{"compound": "MgCd2S3", "space_group": "P-3m1", "method": "r2SCAN meta-GGA", "unit cell volume [Å³]": 116.7, "number of formula units Z": 1, "volume per atom [Å³]": 19.45}
{"compound": "CsScZnF6", "space_group": "P312", "method": "PET-MAD-S 1.6+D3(BJ) (machine-learned potential)", "unit cell volume (9 atoms) [Å³]": 165.0}
{"compound": "magnesium ditantalate", "space_group": "Cmmm", "method": "r2SCAN meta-GGA", "unit cell volume (Z = 4) [Å³]": 412.9}
{"compound": "Hf3NbC2N2", "space_group": "R-3m", "method": "PET-OMat-S (machine-learned potential)", "unit cell volume (hexagonal axes, 24 atoms) [Å³]": 283.9}
{"compound": "Hf3C2N", "space_group": "P-3m1", "method": "HSE06 hybrid DFT", "unit cell volume (Z = 1) [Å³]": 73.28, "volume per atom [Å³]": 12.21}
{"compound": "Ac3Ga6O14", "space_group": "P321", "method": "r2SCAN meta-GGA", "unit cell volume (23 atoms) [Å³]": 315.8, "volume per atom [Å³]": 13.73}
{"compound": "zinc-blende BeS", "space_group": "F-43m", "method": "r2SCAN meta-GGA", "unit cell volume (Z = 4) [Å³]": 115.4}
{"compound": "In3GaO6", "space_group": "R3", "method": "DFT (PBE)", "unit cell volume (hexagonal axes, 30 atoms) [Å³]": 371.1}
{"compound": "InAlP2", "space_group": "P-4m2", "method": "DFT (PBE)", "unit cell volume [Å³]": 93.71, "number of atoms in the cell": 4}
{"compound": "AgRuF8", "space_group": "C2", "method": "DFT (PBE)", "unit cell volume [Å³]": 338.8, "number of formula units Z": 2}
{"compound": "CsNbSBr4", "space_group": "C2", "method": "r2SCAN+rVV10", "unit cell volume (Z = 2) [Å³]": 451.4}
{"compound": "NbV3Se8", "space_group": "C2/m", "method": "DFT (PBEsol)", "unit cell volume [Å³]": 459.4, "number of formula units Z": 2}
{"compound": "ZnO", "space_group": "R3m", "method": "DFT-LDA", "unit cell volume (hexagonal axes, 18 atoms) [Å³]": 203.2, "volume per atom [Å³]": 11.29}
{"compound": "SnGe3Te4", "space_group": "Pm", "method": "rev-vdW-DF2", "unit cell volume [Å³]": 232.5, "number of atoms in the cell": 8}
{"compound": "SrRuIrO6", "space_group": "P312", "method": "DFT (PBEsol)", "unit cell volume [Å³]": 122.5, "number of atoms in the cell": 9, "volume per atom [Å³]": 13.62}
{"compound": "Ca3Rh4Ge4", "space_group": "Immm", "method": "r2SCAN meta-GGA", "unit cell volume (22 atoms) [Å³]": 428.8, "volume per atom [Å³]": 19.49}
{"compound": "Ba3Sr", "space_group": "Cmmm", "method": "HSE06 hybrid DFT", "unit cell volume (8 atoms) [Å³]": 515.0}
{"compound": "cobalt monoaluminide", "space_group": "P6_3/mmc", "method": "DFT-LDA", "remark": "doubtful", "unit cell volume (4 atoms) [Å³]": 45.94}
{"compound": "Ti4CN3", "space_group": "Cmmm", "method": "DFT (PBE)", "unit cell volume (16 atoms) [Å³]": 155.5}
{"compound": "Sc6CoSe2", "space_group": "P-62m", "method": "SevenNet-0 (machine-learned potential)", "unit cell volume [Å³]": 176.0, "number of atoms in the cell": 9}
{"compound": "Mn2Pt3Au3", "space_group": "Pmmm", "method": "HISS", "unit cell volume [Å³]": 128.4, "number of atoms in the cell": 8}
{"compound": "MoRu3Al2", "space_group": "P4/mmm", "method": "HSE12s", "unit cell volume [Å³]": 81.01, "number of atoms in the cell": 6, "volume per atom [Å³]": 13.50}
{"compound": "BePo", "space_group": "P63mc", "method": "r2SCAN+rVV10", "unit cell volume (4 atoms) [Å³]": 99.88, "volume per atom [Å³]": 24.97}
{"compound": "SrCaMg4Al2Sn2", "space_group": "Amm2", "method": "PET-MAD-S 1.6 (machine-learned potential)", "unit cell volume [Å³]": 520.8, "number of formula units Z": 2}